Computed values

1. monoclinic KCaCoCl5 (C2/c): r2SCAN+U+rVV10 Néel temperature 0.65 K, mean-field ordering temperature 1.1 K, Weiss temperature -1.3 K, width of the magnon spectrum 0.21 meV, spin-wave velocity vsw (maximum) 0.13 km s⁻¹, minimum spin-wave velocity 0.03 km s⁻¹